| Crystal | Symmetry | Theory | Remark | Net moment [μB/formula unit] |
|---|---|---|---|---|
| LaMnSi | P4/nmm, No. 129 | DFT (LDA) | - | 1.80 |
| Ti2CrB2 | P4/mbm, No. 127 | DFT-PBEsol | - | 0.00 |
| chalcopyrite CdSnAs2 | I-42d | r2SCAN+rVV10 | - | 0.00 |
| Ru7Co | R-3m, No. 166 | DFT-PBEsol | another spin order may be lower | 1.69 |